First-principles data

When Au3Cu4PdSn4 (I4mm, No. 107) is calculated with DFT (LDA) (remark: doubtful: it includes the strain energy of another functional's geometry), the energy of mixing from PdCuSn and AuCuSn in the P4/nmm structure is 0.811 meV/atom.